Calculated properties

trigonal Se1 Te4 Zn5 (space group No. 156), (11-20) surface
functional: r2SCAN+rVV10
γ_surf: 0.38 J/m2

Cs3CdCl5 (space group I4/mcm), (101) surface, ending in half a plane of Cl over Cs
functional: r2SCAN+rVV10
energy of occupied surface states above the valence band maximum: 0.77 eV
mean in-plane tensile surface stress: 0.1 N/m

hexagonal In3 O4 P1 (space group No. 173)
functional: DFT-r2SCAN
remark: signs depend on the cell's orientation
51 component of the linear electro-optic tensor r: 5.91 pm/V
33 component of the linear electro-optic tensor r: 4.44 pm/V
13 component of the linear electro-optic tensor r: 1.20 pm/V
41 component of the linear electro-optic tensor r: 0.56 pm/V

rhombohedral Dy1 O1 P1 Zn1 (space group No. 166), (10-11) surface, Zn termination above P and O, from the bulk band edges
functional: DFT-HSE06
remark: 4f levels left out
surface ionization energy: 4.08 eV

monoclinic Al3 C3 Cr2 Ti4 (space group No. 15)
functional: DFT-r2SCAN
magnetization M: 0.00 Bohr magnetons per atom

orthorhombic Ag3 La2 Ni1 (space group No. 25)
functional: DFT-PBEsol
calculated bandgap energy: 0.00 eV

orthorhombic Cu2 Ge1 Te3 (space group No. 44)
functional: r2SCAN+rVV10
dω/dP of the highest-frequency phonon: 5.3 cm-1/GPa
Grüneisen constant of the highest-frequency vibration: 1.40
lowest mode Grüneisen parameter γ_i, excluding modes below 50 cm-1: -0.7
incompressibility: 59 GPa

Zn2PtO4 (space group P4322), at 600 K
functional: DFT-r2SCAN
κ_lat (a axis): 8.5 W m-1 K-1
LTC along the b-axis: 8.5 W m-1 K-1
c-axis lattice thermal conductivity: 9.7 W m-1 K-1

tetragonal Al1 Ni1 Ru1 Ti1 (space group No. 99)
functional: DFT-PBEsol
density of electronic states g(E) within roughly 0.2 eV on either side of the Fermi level: 0.373 states/eV per atom
average Fermi velocity: 3.671 10⁵ m/s
G_Hill: 96.89 GPa
polycrystalline Young's modulus (Hill): 250.1 GPa
C11: 319.8 GPa
C12: 153.8 GPa

RbLiPuTe3 (space group Cmcm)
functional: r2SCAN+rVV10
ΔE_hull: 49 meV/atom
E_coh: 3.50 eV/atom
volumetric mass density: 5.86 g cm⁻³
heat of formation with spin-orbit effects included: -1.227 eV/atom

monoclinic Hf1 K2 Pu1 S4 (space group No. 10)
functional: DFT-r2SCAN
magnetization M: 0.00 Bohr magnetons per atom

amorphous Si83Zr12La5 oxide
functional: r2SCAN+rVV10
remark: a learned potential made the glass
mean Born effective charge of lanthanum: 3.86 e
mean Born effective charge of oxygen: -1.75 e
mean Born effective charge of silicon: 3.31 e
mean Born effective charge of zirconium: 4.29 e

gibbsite Al(OH)3 (space group P21/c)
functional: r2SCAN+rVV10
mean on-site interatomic force constant (IFC) for Al: 363 N/m
mean on-site interatomic force constant (IFC) for O: 438 N/m
mean on-site interatomic force constant (IFC) for H: 268 N/m

NiZrTe2 (space group Cmce)
functional: r2SCAN+rVV10
resistivity–mean free path product along the worst axis: 147 ×10⁻¹⁶ Ω m²

monoclinic O4 Sb1 Y1 (space group No. 14)
functional: DFT-r2SCAN
static dielectric constant κ: 14.7

amorphous Al55Ca26P19 oxide
functional: r2SCAN+rVV10
remark: a learned potential made the glass
mean Born effective charge of aluminum: 2.65 e
mean Born effective charge of calcium: 2.40 e
mean Born effective charge of oxygen: -1.75 e
mean Born effective charge of phosphorus: 3.43 e

trigonal Se1 Te1 Zn2 (space group No. 156)
functional: r2SCAN+rVV10 and r2SCAN
stiffness matrix element C11: 95.3 GPa
stiffness matrix element C12: 43.5 GPa
stiffness matrix element C13: 33.0 GPa
stiffness matrix element C33: 117 GPa
stiffness matrix element C44: 21.5 GPa
stiffness matrix element C14: -1.0 GPa

Hf (0001)/SrWO4 (001) stack, coincidence cell 2
functional: r2SCAN+rVV10 with HSE06 band edges
remark: this method failed a lab check: a barrier's change between two metals on one substrate
Schottky barrier height for electrons: 0.761 eV
Schottky barrier height for holes: 5.19 eV

CoGe (space group Pnma)
functional: r2SCAN shifted to the HSE06 gap
calculated optical absorption onset relative to E_g: 0.74 eV
threshold energy for direct absorption of 10 per micrometer: 2.03 eV
direct contribution to the absorption coefficient at 589 nm: 17 per μm
ideal PCE at 0.5 μm absorber thickness (direct transitions only): 16.1 %

Sc3HfSb4 (space group Cmmm)
functional: r2SCAN+rVV10
unscreened Drude plasma frequency ħω_p: 3.74 eV
lowest unscreened intraband plasma energy over electric-field directions: 3.68 eV
lowest-energy plasmon: 16.34 eV
α_s (opaque sample): 56 %
T_lum (film thickness 10 nm): 28 %
width of the hyperbolic region: 0.00 eV

monoclinic Bi6 Hf1 O16 P2 (space group No. 5), N_O, site multiplicity 2, Wyckoff letter b, coordinates 0, 0.76, 0.5
functional: r2SCAN with HSE06 band edges
remark: further charges may be stable
E(-1/+3) - E_VBM: 1.57 eV
E_CBM - E(-1/+3): 2.55 eV

RbAlSiO4 (space group Pna21), at 300 K
functional: DFT-r2SCAN
κ_lat (a axis): 1.0 W m-1 K-1

tetragonal Hg3 Li2 Mg1 (space group No. 123)
functional: DFT-r2SCAN
reflectivity at 450 nm: 85 %
reflectivity at 550 nm: 81 %
reflectivity at 633 nm: 80 %
reflectivity at 650 nm: 80 %

cubic Ge1 Pt1 Zr1 (space group No. 216)
functional: DFT-r2SCAN
ΔE_f: -1.12 eV/atom

orthorhombic Cl3 P1 (space group No. 62)
functional: r2SCAN+rVV10
electron effective mass along a: 2.0 m0
conduction-band effective mass along b: 2.4 m0
electron effective mass along c: 4.0 m0

tetragonal Sc1 Zn3 Zr2 (space group No. 123)
functional: DFT-PBEsol
C33: 123.3 GPa
C44: 71.77 GPa
VRH Poisson's ratio: 0.332
longitudinal sound velocity v_l (polycrystalline): 4.892 km/s
speed of sound (shear waves, polycrystal): 2.452 km/s
Debye temperature derived from elastic moduli: 313.3 K

triclinic Au2 Pb1 Sn3 Sr3 (space group No. 1), P1-ordered, unlike-pair fraction 50%
functional: DFT-r2SCAN
remark: doubtful: this method may have relaxed the cell to another structure than the given one
ΔE_f: -0.69 eV/atom

Cu2CdSiTe4 (001)/NaRhO2 (10-14)
functional: r2SCAN+rVV10
ideal work of separation: 0.827 J/m2
minimum interfacial distance: 1.95 angstrom
interface dipole Δ: 0.675 eV

orthorhombic As2 Ba1 Cu1 (space group No. 63)
functional: DFT-r2SCAN
wavelength of the reflectance dip: 490 nm
reflectivity at the dip wavelength: 34 %

hexagonal Ge1 Mo1 Nb2 S6 (space group No. 193), (0001) surface
functional: r2SCAN+rVV10
γ_surf: 0.29 J/m2

CaRhAl5 (space group P4/mmm)
functional: PBEsol+DMFT
maximum dynamically screened moment of a d shell in the paramagnetic state: 0.031 Bohr magnetons
maximum short-time (τ = 0) d-shell moment: 1.097 Bohr magnetons

orthorhombic As3 Ba3 Nb1 O1 (space group No. 62), T = 600 K
functional: r2SCAN+rVV10
κ_lat (a axis): 1.4 W m-1 K-1
LTC along the b-axis: 1.1 W m-1 K-1
c-axis lattice thermal conductivity: 0.74 W m-1 K-1